optB86b-vdW gives Ga1 Pt5 Zn4 [Cmmm, no. 65] a mass per unit volume of 15.09 g/cc, an E_hull (compound itself excluded from the hull) of 5 meV/atom and a density of states at the Fermi energy of 0.19 per eV per atom.
DFT (r2SCAN) predicts that H6 Na2 Si1 [P-3m1, no. 164] has a mass per unit volume of 1.57 g/cc and a cohesive energy per atom of 2.45 eV atom⁻¹.
r2SCAN+rVV10 gives I6 Na2 Te1 [P21/c, no. 14] a mass per unit volume of 4.65 g/cc, an E_hull (compound itself excluded from the hull) of 12 meV/atom and a cohesive energy per atom of 2.22 eV atom⁻¹.
DFT-PBEsol predicts that Zr5Ga4 [P63/mcm] has a mass per unit volume of 7.21 g/cc, an E_hull (compound itself excluded from the hull) of 29 meV/atom and a density of states at the Fermi energy of 1.08 per eV per atom.
DFT (r2SCAN) gives Be1 Cl2 F1 K1 [Pnma, no. 62] a mass per unit volume of 1.86 g/cc, an E_hull (compound itself excluded from the hull) of 20 meV/atom and a cohesive energy per atom of 4.08 eV atom⁻¹.
DFT (r2SCAN) predicts that WMn2B4 [Immm] has a mass per unit volume of 9.36 g/cc, a cohesive energy per atom of 5.97 eV atom⁻¹ and a density of states at the Fermi energy of 0.297 per eV per atom.
DFT (r2SCAN) gives Co3 Zn5 [Cmmm, no. 65] a mass per unit volume of 8.37 g/cc, an E_hull (compound itself excluded from the hull) of 65 meV/atom, a cohesive energy per atom of 2.70 eV atom⁻¹ and a density of states at the Fermi energy of 0.29 per eV per atom.
r2SCAN+rVV10 predicts that Ag2 Co1 Ge2 Te5 [R-3m, no. 166] has a mass per unit volume of 7.25 g/cc, an E_hull (compound itself excluded from the hull) of 111 meV/atom, a cohesive energy per atom of 3.20 eV atom⁻¹ and a density of states at the Fermi energy of 0.23 per eV per atom.
DFT (r2SCAN) gives ordered Cd0.25Zn0.75S [P-43m, no. 215] a mass per unit volume of 4.34 g/cc, an E_hull (compound itself excluded from the hull) of 18 meV/atom and a cohesive energy per atom of 3.07 eV atom⁻¹.
DFT (r2SCAN) predicts that Bi1 La1 Se1 [P4/nmm, no. 129] has a mass per unit volume of 7.94 g/cc, an E_hull (compound itself excluded from the hull) of -61 meV/atom, a cohesive energy per atom of 4.57 eV atom⁻¹ and a density of states at the Fermi energy of 0.08 per eV per atom.
r2SCAN+rVV10 predicts that Ag2 Sn1 Te4 Zn1 [I-4, no. 82] has a mass per unit volume of 5.98 g/cc, an E_hull (compound itself excluded from the hull) of 18 meV/atom and a cohesive energy per atom of 2.92 eV atom⁻¹.
r2SCAN+rVV10 predicts that Sn0.73Ga0.21Zr0.06O1.9 glass (remark: a learned potential made the glass) has a dens. of 6.39 g/cc.
r2SCAN+rVV10 gives Pb2Ti4O9F2 [C2/m] a mass per unit volume of 6.26 g/cc, an E_hull (compound itself excluded from the hull) of -5 meV/atom and a cohesive energy per atom of 6.15 eV atom⁻¹.
r2SCAN+U predicts that Cr1 Nb1 O6 Ti1 [P42nm, no. 102] has a mass per unit volume of 4.97 g/cc.
DFT (r2SCAN) gives Co1 Ni5 Ti6 [C2/m, no. 12] a mass per unit volume of 6.62 g/cc.
r2SCAN+rVV10 predicts that amorphous Sb47Se33Te20 (remark: a learned potential made the glass) has a mass density ρ_m of 5.614 g/cc, an E-modulus of 21.780 GPa, a mean number of nearest neighbours of 2.607, a mean bond length of 2.766 angstrom and a formation energy per atom of -0.092 eV atom⁻¹.